DFT results

Co3Ga (P4/mmm, no. 123) by DFT-r2SCAN → volume of the conventional unit cell (4 atoms) 46.04 Å³, volume per atom 11.51 Å³
RbOs2O6 (Fd-3m) by LAK → volume of the conventional unit cell (Z = 8) 1057 Å³
ZrGeSi2N4O2 (P1, no. 1) by SevenNet-0 (machine-learned potential) → volume of the conventional unit cell (Z = 1) 139.6 Å³
YNi2Ge (P6_3/mmc, no. 194) by DFT-PBEsol → volume of the conventional unit cell 125.6 Å³, number of formula units Z 2
Co21Pd6Au (P4/mmm, no. 123) by DFT-PBE → volume of the conventional unit cell (28 atoms) 343.0 Å³
HfZr2 (P6/mmm, no. 191) by SevenNet-l3i5 (machine-learned potential) → volume of the conventional unit cell (3 atoms) 67.79 Å³
NiIr2Cu (I-4m2) by DFT-r2SCAN → volume of the conventional unit cell 101.3 Å³, number of formula units Z 2
NaAg(NO3)2 (R-3, no. 148) by r²SCAN+rVV10 → volume of the conventional unit cell (hexagonal axes, 30 atoms) 365.4 Å³